First-principles data

Formula  Space group  Functional  Result
Al2Mg2Se5  P-3m1, #164  HSE06+D3  volume of the unit cell 208.1 Å³; number of formula units Z 1
epsilon-Cu3Sn  Pmmn  DFT (PBEsol)  volume of the unit cell 110.8 Å³; number of atoms in the cell 8
HZO  Pmmn, #59  DFT (PBEsol)  volume of the unit cell 131.3 Å³; number of atoms in the cell 12
TiZr2HfO8  C222, #21  DFT (PBEsol)  volume of the unit cell 321.1 Å³; number of atoms in the cell 24
VW2Ti2N5  I4mm, #107  PET-OMat-S (machine-learned potential)  volume of the unit cell (20 atoms) 195.5 Å³
strontium scandate  P21/m, #11  DFT (PBEsol)  volume of the unit cell (14 atoms) 190.2 Å³
IrSi  P4/nmm  PET-OMat-S (machine-learned potential)  volume of the unit cell (4 atoms) 56.40 Å³; volume per atom 14.10 Å³
Rh4Ce3  R-3, #148  DFT (r2SCAN)  volume of the unit cell (hexagonal axes) 826.6 Å³; number of formula units Z 6; volume per atom 19.68 Å³
InCu2Sb  Pmmm  OFR2  volume of the unit cell (4 atoms) 76.47 Å³; volume per atom 19.12 Å³
RbNa5Te3  Cmcm  r²SCAN+rVV10  volume of the unit cell (36 atoms) 1188 Å³
Al3In2As5  I-4m2, #119  DFT (PBEsol)  volume of the unit cell (20 atoms) 496.9 Å³
lithium potassium sulfate  Pna21, #33  DFT (r2SCAN)  volume of the unit cell (Z = 4) 390.6 Å³; volume per atom 13.95 Å³
BaZn2Ga2N4  Cm  r²SCANh  volume of the unit cell 233.5 Å³; number of atoms in the cell 18
Mg2NbZn3  P4/mmm  hybrid DFT (HSE06)  volume of the unit cell (Z = 1) 102.0 Å³; volume per atom 17.01 Å³
Bi2PbO6  P-31m, #162  DFT (r2SCAN)  volume of the unit cell 144.3 Å³; number of formula units Z 1
Ca2MgPAs  Cmc21  DFT (r2SCAN)  volume of the unit cell (Z = 4) 490.1 Å³
La2SnO5  Pnma  hybrid DFT (HSE06)  volume of the unit cell 521.0 Å³; number of formula units Z 4; volume per atom 16.28 Å³
YbF2  Fm-3m  DFT (r2SCAN)  volume of the unit cell 170.6 Å³; number of formula units Z 4
WMoSe4  P-3m1, #164  PBE+D3(BJ)  volume of the unit cell (12 atoms) 237.6 Å³
ZnNa2SiSe4  I-42m, #121  WC  volume of the unit cell 414.9 Å³; number of formula units Z 2
L12 AgAu3  Pm-3m  DFT (PBEsol)  volume of the unit cell (Z = 1) 67.42 Å³
Cd2SiGeP3As  P1  hybrid DFT (HSE06)  volume of the unit cell 180.0 Å³; number of formula units Z 1; volume per atom 22.50 Å³
Ga3Ru2Sr  P6/mmm, #191  PET-MAD-S 1.6 (machine-learned potential)  volume of the unit cell (6 atoms) 109.3 Å³
CoCr3Ta2  R-3m, #166  DFT (PBEsol)  volume of the unit cell (hexagonal axes, Z = 3) 235.9 Å³
HgZr4F2  P-3m1, #164  DFT (r2SCAN)  volume of the unit cell (7 atoms) 136.7 Å³; volume per atom 19.53 Å³
AlB2-type calcium disilicide  P6/mmm, #191  DFT (r2SCAN)  volume of the unit cell (3 atoms) 61.08 Å³; volume per atom 20.36 Å³
HfTiO4  C2/m  SevenNet-0+D3(BJ) (machine-learned potential)  volume of the unit cell (24 atoms) 318.6 Å³; volume per atom 13.27 Å³
CoFe6Si7  P4/mmm, #123  PET-OMat-S (machine-learned potential)  volume of the unit cell 147.1 Å³; number of formula units Z 1
Ti5W4Al  P4/mmm  DFT (r2SCAN)  volume of the unit cell (10 atoms) 159.6 Å³
ScNbO4  P-4m2  SevenNet-l3i5 (machine-learned potential)  volume of the unit cell 65.65 Å³; number of formula units Z 1
Cr3La  I4/mmm, #139  DFT (r2SCAN)  volume of the unit cell 297.0 Å³; number of formula units Z 4
In2HgSeS3  P21/m, #11  r²SCAN+rVV10  volume of the unit cell (Z = 2) 358.4 Å³